NiPdAg₂O₄ (#10), -1% biaxial strain in the (001) plane / hybrid DFT (HSE06) / calculated smallest direct gap: 1.327 eV
In₃Ga₃Sn (#148) / DFT (r2SCAN) / formation energy: 0.1 eV/atom
indium niobate (InNbO₄) (#30), at 600 K / DFT (r2SCAN) / lattice thermal conductivity: 4.4 W/(m K) / isotopically pure lattice thermal conductivity: 4.4 W/(m K) / lattice thermal conductivity in 100 nm grains: 3.4 W/(m K) / lattice thermal diffusivity: 1.4 mm²/s / isochoric heat capacity: 3.15 MJ/(m³ K) / heat capacity weighted anharmonic linewidth percent of frequency: 3.8
Cu3MnTe2S2 (Cmm2) / DFT (r2SCAN) / calculated band gap: 0.0 eV
MgZr₂ (#12) / DFT (r2SCAN) / elastic constant (C11): 112 GPa / elastic constant (C12): 43.1 GPa / elastic constant (C13): 47.7 GPa / elastic constant (C22): 137 GPa / elastic constant (C23): 45.5 GPa / elastic constant (C33): 135 GPa
TlIn2NpBr6 (R3) / r2SCAN+U / field gradient Vzz (Tl): 4.67 ×10²¹ V/m² / field gradient's asymmetry (Tl): 0.00
MoFe2 Laves phase (P63/mmc), (0001) surface, ending in half a plane of Fe over Mo / DFT (r2SCAN) / surface energy: 2.9 J/m2
Ba₃Hf₂TiO₉ (#164) / DFT (r2SCAN) / energy above hull: 5 meV/atom / cohesive energy: 6.84 eV/atom / density: 7.64 g/cm³ / formation energy with spin-orbit coupling: -3.565 eV/atom
tin sesquiselenide (Sn₂Se₃) (#166), on the lattice of Sn2Te3 / r2SCAN+rVV10 / lowest optical phonon at the zone centre (negative if imaginary): 42.19 cm⁻¹
half-Heusler TiPtSn (F-43m), (110) surface / r2SCAN+rVV10 / surface energy: 2.1 J/m2
BaCu₂O₃ (#65) / GW (G₀W₀@r2SCAN) / quasiparticle weight at valence top: 0.67 / quasiparticle weight at conduction bottom: 0.65
SrMn(PO4)2 (P-3) / r2SCAN+U / effective density of valence states at 300 K: 2.7e+20 per cm³ / distance to the next valence band of its spin: 0.00 eV / distance to the valence top of the other spin: 0.05 eV
NaTm(CO3)2 (C2/c) / r2SCAN shifted to the HSE06 gap / refractive index at 589 nm (at 36° from a): 1.53 / refractive index at 589 nm (at 52° from c): 1.68 / refractive index at 589 nm (along b): 1.72
SrIr₂GaGe (#129) / DFT (r2SCAN) / elastic constant (C11): 206 GPa / elastic constant (C12): 89.6 GPa / elastic constant (C13): 108 GPa / elastic constant (C33): 194 GPa / elastic constant (C44): 55.1 GPa / elastic constant (C66): 62.8 GPa
PbSn₄CdSe₆ (#10) / PET-OMat-S (machine-learned potential) (remark: without LO-TO splitting) / highest zone-center phonon frequency: 153 cm-1
ordered Cd₀.₅Zn₀.₅O (#156), +1% uniaxial strain along [1-100] / PBEsol+D3 / volume: 14 Å³/atom
La₂Rh₃ZnAs₄ (#115) / DFT (r2SCAN) / absorption of a small sphere in water (400 to 700 nm): 15 μm²/μm³ / absorption of a small sphere in water (700 to 1350 nm): 8.0 μm²/μm³
LaHfPt₂Al (#119) / DFT (r2SCAN) / field gradient Vzz (Al): 0.89 ×10²¹ V/m² / field gradient's asymmetry (Al): 0.00 / quadrupole coupling size (Al): 3.16 MHz / highest NQR line (Al): 0.947 MHz
TmMg(100) on HgIn(011̄2) / r2SCAN+rVV10 / work of separation: 2.54 J/m² / shortest distance across: 2.99 Å / contact potential: -0.820 eV
cubic GaV₄Se₈ / BLYP / formation energy: -0.7 eV/atom
Sc₄PtAg (#216) / DFT (r2SCAN) / formation energy: -0.6 eV/atom
BaHf(BO₃)₂ (#148) / hybrid DFT (HSE06) / calculated least direct gap: 6.61 eV / calculated band gap with spin-orbit coupling: 6.60 eV
Cu₂CdSnSe₂S₂ (#5) / r2SCAN+SOC (remark: The undoped crystal's own electrons and holes change the coefficient by 10 μV/K or more up to 10¹⁹ per cm³ at 300 K, up to 10²⁰ at 600 K and up to 10²⁰ at 900 K, and the second set's often at heavier doping and lower temperature too. Those values, of which some even have their sign reversed, hang on the gap, and on giving electrons and holes the same relaxation time. r2SCAN usually makes a gap too narrow. HSE06 gives these bands a gap of 0.83 eV) / undoped Seebeck coefficient (third, 300 K): -151 μV/K / undoped Seebeck coefficient (third, 600 K): -75 μV/K / undoped Seebeck coefficient (third, 900 K): -51 μV/K
ordered GaP₀.₂As₀.₈ (#82) / evGW0@PBEsol / calculated smallest direct gap: 1.640 eV; vs observed: GaP0.2As0.8 (alloy, F-43m): band gap 1.67 eV (polycrystal, 1e+17 carriers per cm³, 300 K, direct, electroreflectance)
amorphous Bi₀.₅Pb₀.₅O₁.₂₅ / r2SCAN+rVV10 (remark: a learned potential made the glass; the cells have voids; this method failed its lab check; its conductivities tend to be low) / Allen-Feldman thermal conductivity (100 K): 0.202 W/(m K) / Allen-Feldman thermal conductivity (150 K): 0.259 W/(m K) / Allen-Feldman thermal conductivity (200 K): 0.299 W/(m K) / Allen-Feldman thermal conductivity (250 K): 0.327 W/(m K) / Allen-Feldman thermal conductivity (400 K): 0.367 W/(m K) / Allen-Feldman thermal conductivity (500 K): 0.379 W/(m K)
Hg₂Tl₄SeTe (#10) / hybrid DFT (HSE06) / calculated band gap: 0.0 eV
MgIr₂Cu (#12) / DFT (r2SCAN) / states at Fermi level with spin-orbit coupling: 0.50 per eV per atom / cohesive energy with spin-orbit coupling: 4.74 eV/atom
MgHfZr2 (R3m) / DFT (r2SCAN) / colour CIELAB (L*): 82 / colour CIELAB (a*): 1 / colour CIELAB (b*): 7 / colour CIELAB (C*): 7
Ba₂InPaS₆ (#14) / r2SCAN+rVV10 / field gradient Vzz (Ba): -4.28 ×10²¹ V/m² / field gradient's asymmetry (Ba): 0.79 / quadrupole coupling size (Ba): 24.4 MHz / highest NQR line (Ba): 13.4 MHz / field gradient Vzz (In): 1.28 ×10²¹ V/m² / field gradient's asymmetry (In): 0.14
ZrS2 (R-3m), Co on Zr's site / r2SCAN+rVV10 with HSE06 band edges / zero phonon line (electron capture at charge 0): 1.09 eV / relaxation energy (electron capture at charge 0): 0.28 eV / mean phonon energy (electron capture at charge 0): 31 meV / lower bound on the Huang Rhys factor (electron capture at charge 0): 9.0 / classical barrier to nonradiative capture (electron capture at charge 0): 0.58 eV / emission peak if radiative (electron capture at charge 0): 0.81 eV
Co3CuN (Pm-3m), double counting: fixed, bands: pbesol, kelvin: 600 / PBEsol+DMFT at 600 K with no U on the anions and a fixed double counting / magnetic ions' share of the states at the poorer edge of the gap by DMFT, taken as 0 if there is no gap or a wide band sets it: 0.00 %
double perovskite NaGdMgWO₆, at 600 K / DFT (r2SCAN) / lattice thermal conductivity (a): 2.3 W/(m K) / lattice thermal conductivity (b): 2.4 W/(m K) / lattice thermal conductivity (c): 2.0 W/(m K)